First-principles data

crystal, symmetry, functional, result
La2RhGa3, "Cm, monoclinic", DFT (r2SCAN), elastic stiffness C44 34.9 GPa; elastic stiffness C55 25.8 GPa; elastic stiffness C66 20.5 GPa; elastic stiffness C15 -7.7 GPa; elastic stiffness C25 17.4 GPa; elastic stiffness C35 -1.8 GPa
Cs3Ag2PdBr9, "P-3m1, trigonal", r²SCAN+rVV10, perceptual lightness L* 54; a* 16; CIE b* 34; C* value in CIELAB color space 38